First-principles data

Q: What does r2SCAN+rVV10 give for a hexagonal BaAl2O4(0001)/orthorhombic AlGaN2(010) [wurtzite (10-10)] junction?
A: The ideal work of separation (W_sep) is 2.10 J m⁻², the shortest interatomic distance across the interface is 1.89 angstrom and the interface dipole is -0.59 eV.

Task: estimate the r2SCAN+rVV10 result for NiGe(011) (MnP structure) covered by Ga(010) (remark: this method failed its lab check).
Answer: separation work 2.02 J m⁻², adhesion work (no more than twice the surface energy of the metal) 2.02 J m⁻² and equilibrium contact angle 58 degrees

Q: What does r2SCAN+rVV10 give for a trigonal Si3N4(10-10)/cubic Rb2S(110) junction?
A: The ideal work of separation (W_sep) is 2.13 J m⁻², the shortest interatomic distance across the interface is 2.12 angstrom and the interface dipole is 3.03 eV.

Task: estimate the r2SCAN+rVV10 result for P6/mmm TiB2(10-12) on P4132 Mo3Al2C(100).
Answer: ideal work of separation (W_sep) 4.59 J m⁻², shortest interatomic distance across the interface 1.64 angstrom and contact potential difference (CPD) -0.88 eV

Q: What does r2SCAN+rVV10 give for a tetragonal SrTiN2(001)/tetragonal InGaAs2(001) [zincblende (100)] junction?
A: The ideal work of separation (W_sep) is 0.87 J m⁻², the shortest interatomic distance across the interface is 1.88 angstrom and the interface dipole is -2.02 eV.

Q: What does r2SCAN+rVV10 give for a trigonal CaMg2Bi2(0001)/trigonal Ge2Sb2Te5(0001) junction?
A: The ideal work of separation (W_sep) is 0.43 J m⁻² and the shortest interatomic distance across the interface is 3.00 angstrom.

Q: What does r2SCAN+rVV10 give for a cubic Ca3SnO(100)/cubic PbSe(100) junction?
A: The ideal work of separation (W_sep) is 0.83 J m⁻² and the shortest interatomic distance across the interface is 2.42 angstrom.

Q: What does r2SCAN+rVV10 give for R-3m RbLaS2(0001) on Fm-3m ZrO2(111)?
A: The ideal work of separation (W_sep) is 0.19 J m⁻², the shortest interatomic distance across the interface is 3.03 angstrom and the interface dipole is -1.05 eV.

Task: estimate the r2SCAN+rVV10 result for a hexagonal Ho(10-10)/monoclinic GdNbO4(010) junction (remark: this method failed a lab check: work of separation).
Answer: ideal work of separation (W_sep) 1.64 J m⁻²

Q: What does r2SCAN+rVV10 give for PdCoO2(01−12) (delafossite structure) covered by Pd(001)?
A: The separation work is 2.23 J m⁻², the adhesion work (no more than twice the surface energy of the metal) is 2.23 J m⁻², the equilibrium contact angle is 86 degrees and the separation between the metal and substrate slabs is 1.81 angstrom.

Task: estimate the r2SCAN+rVV10 result for I4/mmm TiAl3(001) on R-3m Bi2Te3(0001) (remark: this method failed a lab check: work of separation).
Answer: ideal work of separation (W_sep) 1.38 J m⁻²

Task: estimate the r2SCAN+rVV10 result for Cd(0001) on TiSi-ended Ti5Si3(0001) (Mn5Si3 structure).
Answer: separation work 1.76 J m⁻², adhesion work (no more than twice the surface energy of the metal) 0.92 J m⁻², equilibrium contact angle 0 degrees and separation between the metal and substrate slabs 2.65 angstrom